Simulation summary

When holes in AgCu(BF4)2 (P-3m1, No. 164) is calculated with HSE06 with spin–orbit coupling (remark: The holes are so heavy that they may hop rather than move in bands, which the calculation assumes), the thermoelectric power (TEP) at 900 K with doping of 1e+18 per cubic centimetre is 909 uV/K, the thermoelectric power (TEP) at 900 K with doping of 1e+19 per cubic centimetre is 711 uV/K, the thermoelectric power (TEP) at 900 K with doping of 1e+20 per cubic centimetre is 512 uV/K and the thermoelectric power (TEP) at 900 K with doping of 1e+21 per cubic centimetre is 313 uV/K.